{"formula": "tetragonal Sr4Al6MoO16", "sg": "No. 119", "xc": "r2SCAN", "number of 3p electrons per aluminum atom in filled states": 0.7, "band center ε_3p − E_VBM of occupied Al states [eV]": -2.93, "number of 4d electrons per molybdenum atom in filled states": 3.5, "band center ε_4d − E_VBM of occupied Mo states [eV]": -4.03, "number of 2p electrons per oxygen atom in filled states": 5.2, "band center ε_2p − E_VBM of occupied O states [eV]": -2.05}
{"formula": "Ti8VSn2", "sg": "Immm", "xc": "r2SCAN", "mean net atomic charge of Ti from Bader analysis [e]": 0.60, "mean net atomic charge of V from Bader analysis [e]": -1.15, "mean net atomic charge of Sn from Bader analysis [e]": -1.81}